DFT results

At the r²SCAN level, Sn₂In₃AuS₈ (#160) shows a permittivity at 633 nm (ε1) of 8.9 and a permittivity at 633 nm (ε2) of 4.8.

At the DD-RSH-CAM level, O substituting for N in K₃P₆N₁₁ (#213) (12d site (0.12, 0.2, 0.45)) shows a transition level above valence band (+1/-1) of 4.89 eV and a transition level below conduction band (+1/-1) of 2.06 eV.

At the r²SCAN level, largely disordered LaPt on amorphous ZrO2 with 4.5 O/nm² between them (remark: a learned potential made the glass) shows a work function of the parted electrode of 3.161 eV.

At the r²SCAN+rVV10 level, YAgRbCl₆ (#5) shows a volume of 31 Å³ per atom.

According to PBEsol+D4, ordered Al₀.₅In₀.₅N (#115) (uniaxial strain ε = +3% along [100]) has a lowest optical phonon at the zone centre (negative if imaginary) of 206.1 cm⁻¹.

According to r²SCAN + SOC, n-type carriers in Ni₃Ca₄C₅ (#12) (remark: The undoped crystal's own electrons and holes change the coefficient by 10 μV/K or more up to 10²¹ per cm³ at 300 K, up to 10²¹ at 600 K and up to 10²¹ at 900 K, and the second set's often at heavier doping and lower temperature too. Those values hang on the overlap, and on giving electrons and holes the same relaxation time. r2SCAN can close a real gap. HSE06 gives these bands no gap) has a highest power factor over relaxation time (300 K) of 0.19 ×10¹⁰ W/(m K² s), a highest power factor over relaxation time (600 K) of 1.6 ×10¹⁰ W/(m K² s) and a highest power factor over relaxation time (900 K) of 4.0 ×10¹⁰ W/(m K² s).

At the GGA-PBEsol level, a neutral native Se interstitial in Ca₈N₄Se (#119) (26-atom host supercell, chemical potentials taken from the elemental phases) shows a formation energy of -3.4 eV.

At the r²SCAN level, NbTa₂ScC₄ (#10) shows a mean interband ε2 from 800 to 2500 nm of 16.

According to AMSET without the carriers' screening of phonons (r²SCAN's bands fitted to HSE06's, with spin-orbit coupling), PaCe₃Ba₃KAs₈ (#166) (temperature: 600, bands: hse06, carriers: holes, doping: 19) has a mobility of holes at 600 K by AMSET of 4 cm²/(V s), a mobility of holes at 600 K by AMSET along the second-best axis of 4 cm²/(V s), a share of polar phonons in the pure crystal's scattering of holes at 600 K of 96 %, a rate at which polar phonons scatter holes in the pure crystal at 600 K of 185.9 per ps, a mobility with 10¹⁹ holes per cm³ at 600 K by AMSET of 4 cm²/(V s) and a conductivity with 10¹⁹ holes per cm³ at 600 K by AMSET of 6 S/cm.

At the r²SCAN level, PdTiGe (#62) shows a permittivity at 633 nm (ε1) of 0.56 and a permittivity at 633 nm (ε2) of 25.

At the r²SCAN level, HfInBa₂O₆ (#225) shows a field gradient Vzz (Ba) of 0.00 ×10²¹ V/m², a field gradient Vzz (In) of 0.00 ×10²¹ V/m², a field gradient Vzz (Hf) of 0.00 ×10²¹ V/m², a field gradient Vzz (O) of 2.75 ×10²¹ V/m², a field gradient's asymmetry (O) of 0.00 and a quadrupole coupling size (O) of 1.70 MHz.

At the MS0 level, GaPtTa (#194) shows a volume of 15 Å³ per atom.

At the HSE level, PdTa₃ (#65) shows a lowest optical phonon at the zone centre (negative if imaginary) of 54.07 cm⁻¹.

At the r²SCAN level, Zr3MnRu4 (P4/mmm) shows a largest spin moment within a sphere of 3.91 μB.

At the r²SCAN + SOC level, AuAsS (#29) (remark: The undoped crystal's own electrons and holes change the coefficient by 10 μV/K or more up to 10¹⁸ per cm³ at 600 K and up to 10¹⁹ at 900 K, and the second set's often at heavier doping and lower temperature too. Those values hang on the gap, and on giving electrons and holes the same relaxation time. r2SCAN usually makes a gap too narrow. HSE06 gives these bands a gap of 0.84 eV) shows a undoped Seebeck coefficient (300 K) of -116 μV/K, a undoped Seebeck coefficient (600 K) of -31 μV/K and a undoped Seebeck coefficient (900 K) of -1 μV/K.

According to M11, CdRbP (#187) (in the CsCdP lattice) has a theoretical smallest direct gap of 4.415 eV.